First-principles data

[r²SCAN] MgSbS2Br (space group C2/m): non-SOC r2SCAN band gap = 2.21 eV
[r²SCAN] C10H11NO2 (space group P21): non-SOC r2SCAN band gap = 3.58 eV
[r²SCAN] Hf2ON2 (space group P1): non-SOC r2SCAN band gap = 2.42 eV
[r²SCAN] C9H16N2O6 (space group Cc): non-SOC r2SCAN band gap = 5.23 eV
[r²SCAN] Ba3Sb2S7 (space group C2/c): non-SOC r2SCAN band gap = 2.19 eV
[r²SCAN] CsRbTl2Br4 (space group P2/m): non-SOC r2SCAN band gap = 3.45 eV
[r²SCAN] Na3Ca2SbO6 (space group Fddd): non-SOC r2SCAN band gap = 3.52 eV
[r²SCAN] NaReO2F4 (space group P-421m): non-SOC r2SCAN band gap = 3.79 eV
[r²SCAN] K3NaZr2Te6 (space group C2/m): non-SOC r2SCAN band gap = 1.16 eV
[r²SCAN] Sr8P5F (space group I-4): non-SOC r2SCAN band gap = 1.38 eV
[r²SCAN] BaBAsS4 (space group Pnma): non-SOC r2SCAN band gap = 2.70 eV
[r²SCAN] CsMg(NH)(NH2) (space group Pnma): non-SOC r2SCAN band gap = 2.35 eV
[r²SCAN] La6MgSn2S14 (space group P3): non-SOC r2SCAN band gap = 2.44 eV
[r²SCAN] InPSeS3 (space group P1): non-SOC r2SCAN band gap = 2.45 eV
[r²SCAN] Cs5RbH6 (space group C2/m): non-SOC r2SCAN band gap = 2.69 eV
[r²SCAN] ScSbSe3 (space group R3m): non-SOC r2SCAN band gap = 1.11 eV
[r²SCAN] Hf3Ni4Bi2Sb2 (space group I-42m): non-SOC r2SCAN band gap = 0.68 eV
[r²SCAN] Cs2Mo2O7 (space group C2/m): non-SOC r2SCAN band gap = 4.09 eV
[r²SCAN] FrAlF4·2H2O (space group C2/c): non-SOC r2SCAN band gap = 6.98 eV
[r²SCAN] Pb5ZnGa6S15 (space group Ama2): non-SOC r2SCAN band gap = 2.69 eV [lab value: band gap 2.32 eV (orthorhombic)]